Simulation summary

We ran r2SCAN on YScCTe in P63mc and found that its worst-axis resistivity scaling figure of merit ρ_0 × λ is 114 ×10⁻¹⁶ Ω m².

We ran r²SCAN+rVV10 on Ca3LaSe4 in I4/mmm and found that its worst-axis resistivity scaling figure of merit ρ_0 × λ is 38.2 ×10⁻¹⁶ Ω m².

We ran r2SCAN on Pd2TiGe in I4/mmm and found that its worst-axis resistivity scaling figure of merit ρ_0 × λ is 42.1 ×10⁻¹⁶ Ω m².

We ran r2SCAN on LaCu4Ga in Cmmm and found that its worst-axis resistivity scaling figure of merit ρ_0 × λ is 15.3 ×10⁻¹⁶ Ω m².